Simulation summary

Ge2Mn2Th (I4/mmm, No. 139) was studied in r2SCAN meta-GGA, where its net spin moment equals 0.0 μB per atom.

Within DFT (PBE), Ag2AuIn (P-3m1, No. 164) is found to have a cell volume per atom of 19 Å³/atom.

vacancy-ordered double perovskite Rb2PtBr6 (Fm-3m) was studied in r2SCAN+rVV10, where its D_calc equals 5.07 g/cm³, its energy relative to competing phases equals -129 meV/atom and its cohesive energy equals 3.04 eV/atom.

Within r2SCAN meta-GGA, AcAlGe (P-6m2, No. 187) is found to have a net spin moment of 0.0 μB per atom.